First-principles data

DFT-PBEsol gives magnesium germanium nitride [P3m1] (remark: doubtful: the gap is so narrow that the bands may be inverted) a hole mass (harmonic mean over directions) of 0.344 m_e.

DFT (LDA) predicts that rock-salt magnesium sulfide has a hole mass (harmonic mean over directions) of 0.480 m_e, a shear modulus (Hill average) of 58.46 GPa, a Young's modulus (Hill average) of 142.3 GPa, an elastic constant C11 of 165.3 GPa and an elastic constant C12 of 43.23 GPa.